CaTi2O5 (C2), holes
functional: HSE06 with spin–orbit coupling
remark: The holes are so heavy that they may hop rather than move in bands, which the calculation assumes
S (300 K, doping 1e+18 cm⁻³): 704 uV/K
S (300 K, doping 1e+19 cm⁻³): 506 uV/K
S (300 K, doping 1e+20 cm⁻³): 307 uV/K
S (300 K, doping 1e+21 cm⁻³): 104 uV/K

TiS$_3$ (titanium trisulfide) (P2$_1$/m, #11), hole carriers
functional: HSE06 with spin–orbit coupling
S (300 K, doping 1e+18 cm⁻³): 526 uV/K
S (300 K, doping 1e+19 cm⁻³): 328 uV/K
S (300 K, doping 1e+20 cm⁻³): 137 uV/K
S (300 K, doping 1e+21 cm⁻³): 53 uV/K

BaAu$_2$SnS$_4$ (C222$_1$, #20), hole carriers
functional: r²SCAN with spin–orbit coupling
remark: The undoped crystal's own electrons and holes change the coefficient by 10 μV/K or more up to 10¹⁸ per cm³ at 900 K, and the second set's often at heavier doping and lower temperature too. Those values hang on the gap, and on giving electrons and holes the same relaxation time. r2SCAN usually makes a gap too narrow. HSE06 gives these bands a gap of 1.40 eV
S (300 K, doping 1e+18 cm⁻³): 417 uV/K
S (300 K, doping 1e+19 cm⁻³): 225 uV/K
S (300 K, doping 1e+20 cm⁻³): 76 uV/K
S (300 K, doping 1e+21 cm⁻³): 13 uV/K

Na$_2$Al(OH)$_4$Cl (P4/nmm, #129), hole carriers
functional: r²SCAN with spin–orbit coupling
S (300 K, doping 1e+18 cm⁻³): 702 uV/K
S (300 K, doping 1e+19 cm⁻³): 504 uV/K
S (300 K, doping 1e+20 cm⁻³): 307 uV/K
S (300 K, doping 1e+21 cm⁻³): 123 uV/K

Sc$_2$TeO$_6$ (scandium tellurate) (P321, #150), hole carriers
functional: r²SCAN with spin–orbit coupling
remark: The holes are so heavy that they may hop rather than move in bands, which the calculation assumes
S (300 K, doping 1e+18 cm⁻³): 761 uV/K
S (300 K, doping 1e+19 cm⁻³): 563 uV/K
S (300 K, doping 1e+20 cm⁻³): 365 uV/K
S (300 K, doping 1e+21 cm⁻³): 172 uV/K

thenardite-type cadmium orthosilicate, electron transport
functional: r²SCAN with spin–orbit coupling
S (300 K, doping 1e+18 cm⁻³): -346 uV/K
S (300 K, doping 1e+19 cm⁻³): -162 uV/K
S (300 K, doping 1e+20 cm⁻³): -45 uV/K

BaSn2 (P-3m1), holes
functional: r²SCAN with spin–orbit coupling
remark: The undoped crystal's own electrons and holes change the coefficient by 10 μV/K or more up to 10¹⁹ per cm³ at 300 K, up to 10²⁰ at 600 K and up to 10²⁰ at 900 K, and the second set's often at heavier doping and lower temperature too. Those values, of which some even have their sign reversed, hang on the overlap, and on giving electrons and holes the same relaxation time. r2SCAN can close a real gap. HSE06 gives these bands no gap
S (300 K, doping 1e+18 cm⁻³): 63 uV/K
S (300 K, doping 1e+19 cm⁻³): 86 uV/K
S (300 K, doping 1e+20 cm⁻³): 54 uV/K

Ca$_4$AsPO (I4mm, #107), electron transport
functional: HSE06 with spin–orbit coupling
S (300 K, doping 1e+18 cm⁻³): -364 uV/K
S (300 K, doping 1e+19 cm⁻³): -178 uV/K
S (300 K, doping 1e+20 cm⁻³): -53 uV/K

LaMgAuP2 (P3m1), electrons
functional: r²SCAN with spin–orbit coupling
remark: The undoped crystal's own electrons and holes change the coefficient by 10 μV/K or more up to 10¹⁸ per cm³ at 600 K and up to 10¹⁹ at 900 K, and the second set's often at heavier doping and lower temperature too. Those values hang on the gap, and on giving electrons and holes the same relaxation time. r2SCAN usually makes a gap too narrow. HSE06 gives these bands a gap of 0.81 eV
S (300 K, doping 1e+18 cm⁻³): -552 uV/K
S (300 K, doping 1e+19 cm⁻³): -355 uV/K
S (300 K, doping 1e+20 cm⁻³): -166 uV/K
S (300 K, doping 1e+21 cm⁻³): -43 uV/K

La$_2$Ti$_2$SiO$_9$ (C2/m, #12), electron transport
functional: HSE06 with spin–orbit coupling
S (300 K, doping 1e+18 cm⁻³): -683 uV/K
S (300 K, doping 1e+19 cm⁻³): -485 uV/K
S (300 K, doping 1e+20 cm⁻³): -284 uV/K
S (300 K, doping 1e+21 cm⁻³): -70 uV/K

TlAgS (Pnma, #62), hole carriers
functional: r²SCAN with spin–orbit coupling
remark: The undoped crystal's own electrons and holes change the coefficient by 10 μV/K or more up to 10¹⁸ per cm³ at 600 K and up to 10¹⁹ at 900 K, and the second set's often at heavier doping and lower temperature too. Those values, of which some even have their sign reversed, hang on the gap, and on giving electrons and holes the same relaxation time. r2SCAN usually makes a gap too narrow. HSE06 gives these bands a gap of 0.98 eV
S (300 K, doping 1e+18 cm⁻³): 501 uV/K
S (300 K, doping 1e+19 cm⁻³): 305 uV/K
S (300 K, doping 1e+20 cm⁻³): 128 uV/K
S (300 K, doping 1e+21 cm⁻³): 50 uV/K

ScAgGe (P$\bar{6}$2m, #189), electron transport
functional: HSE06 with spin–orbit coupling
S (300 K, doping 1e+18 cm⁻³): -22 uV/K
S (300 K, doping 1e+19 cm⁻³): -22 uV/K
S (300 K, doping 1e+20 cm⁻³): -24 uV/K
S (300 K, doping 1e+21 cm⁻³): -6 uV/K

ErOF (R-3m), holes
functional: r²SCAN with spin–orbit coupling
S (300 K, doping 1e+18 cm⁻³): 725 uV/K
S (300 K, doping 1e+19 cm⁻³): 527 uV/K
S (300 K, doping 1e+20 cm⁻³): 328 uV/K
S (300 K, doping 1e+21 cm⁻³): 133 uV/K

La$_4$PdO$_7$ (C2/m, #12), hole carriers
functional: r²SCAN with spin–orbit coupling
remark: The undoped crystal's own electrons and holes change the coefficient by 10 μV/K or more up to 10¹⁸ per cm³ at 600 K and up to 10²⁰ at 900 K, and the second set's often at heavier doping and lower temperature too. Those values, of which some even have their sign reversed, hang on the gap, and on giving electrons and holes the same relaxation time. r2SCAN usually makes a gap too narrow. HSE06 gives these bands a gap of 2.17 eV
S (300 K, doping 1e+18 cm⁻³): 692 uV/K
S (300 K, doping 1e+19 cm⁻³): 493 uV/K
S (300 K, doping 1e+20 cm⁻³): 295 uV/K
S (300 K, doping 1e+21 cm⁻³): 96 uV/K

kesterite Cu$_2$BeSnSe$_4$, electron transport
functional: r²SCAN with spin–orbit coupling
remark: The undoped crystal's own electrons and holes change the coefficient by 10 μV/K or more up to 10¹⁸ per cm³ at 600 K and up to 10¹⁹ at 900 K, and the second set's often at heavier doping and lower temperature too. Those values hang on the gap, and on giving electrons and holes the same relaxation time. r2SCAN usually makes a gap too narrow. HSE06 gives these bands a gap of 1.12 eV
S (300 K, doping 1e+18 cm⁻³): -251 uV/K
S (300 K, doping 1e+19 cm⁻³): -145 uV/K
S (300 K, doping 1e+20 cm⁻³): -72 uV/K
S (300 K, doping 1e+21 cm⁻³): -22 uV/K

Sr$_2$GeS$_4$ (P2$_1$/m, #11), electron transport
functional: r²SCAN with spin–orbit coupling
S (300 K, doping 1e+18 cm⁻³): -534 uV/K
S (300 K, doping 1e+19 cm⁻³): -340 uV/K
S (300 K, doping 1e+20 cm⁻³): -168 uV/K
S (300 K, doping 1e+21 cm⁻³): -46 uV/K

BiScO$_3$ (bismuth scandate) (R3c, #161), electron transport
functional: r²SCAN with spin–orbit coupling
S (300 K, doping 1e+18 cm⁻³): -553 uV/K
S (300 K, doping 1e+19 cm⁻³): -356 uV/K
S (300 K, doping 1e+20 cm⁻³): -173 uV/K
S (300 K, doping 1e+21 cm⁻³): -50 uV/K

Mg$_2$SnO$_4$ (magnesium orthostannate) (Pbam, #55), electron transport
functional: HSE06 with spin–orbit coupling
S (300 K, doping 1e+18 cm⁻³): -351 uV/K
S (300 K, doping 1e+19 cm⁻³): -166 uV/K
S (300 K, doping 1e+20 cm⁻³): -46 uV/K

Mg$_8$ZnN$_6$ (P6$_3$/mcm, #193), hole carriers
functional: r²SCAN with spin–orbit coupling
S (300 K, doping 1e+18 cm⁻³): 693 uV/K
S (300 K, doping 1e+19 cm⁻³): 495 uV/K
S (300 K, doping 1e+20 cm⁻³): 297 uV/K
S (300 K, doping 1e+21 cm⁻³): 106 uV/K

AgCu$_3$In$_4$Te$_8$ (P1, #1), electron transport
functional: HSE06 with spin–orbit coupling
S (300 K, doping 1e+18 cm⁻³): -178 uV/K
S (300 K, doping 1e+19 cm⁻³): -58 uV/K
S (300 K, doping 1e+20 cm⁻³): -49 uV/K

CsK$_2$Sc(PO$_4$)$_2$ (P$\bar{3}$m1, #164), electron transport
functional: r²SCAN with spin–orbit coupling
S (300 K, doping 1e+18 cm⁻³): -558 uV/K
S (300 K, doping 1e+19 cm⁻³): -361 uV/K
S (300 K, doping 1e+20 cm⁻³): -177 uV/K
S (300 K, doping 1e+21 cm⁻³): -60 uV/K

Cu2GaAlS4 (I-4), electrons
functional: r²SCAN with spin–orbit coupling
S (300 K, doping 1e+18 cm⁻³): -305 uV/K
S (300 K, doping 1e+19 cm⁻³): -130 uV/K
S (300 K, doping 1e+20 cm⁻³): -36 uV/K

BaGaF$_5$ (P2$_1$2$_1$2$_1$, #19), hole carriers
functional: r²SCAN with spin–orbit coupling
remark: The holes are so heavy that they may hop rather than move in bands, which the calculation assumes
S (300 K, doping 1e+18 cm⁻³): 814 uV/K
S (300 K, doping 1e+19 cm⁻³): 616 uV/K
S (300 K, doping 1e+20 cm⁻³): 418 uV/K
S (300 K, doping 1e+21 cm⁻³): 223 uV/K

TeSe$_3$O$_9$ (Cc, #9), hole carriers
functional: r²SCAN with spin–orbit coupling
remark: The holes are so heavy that they may hop rather than move in bands, which the calculation assumes
S (300 K, doping 1e+18 cm⁻³): 757 uV/K
S (300 K, doping 1e+19 cm⁻³): 559 uV/K
S (300 K, doping 1e+20 cm⁻³): 360 uV/K
S (300 K, doping 1e+21 cm⁻³): 158 uV/K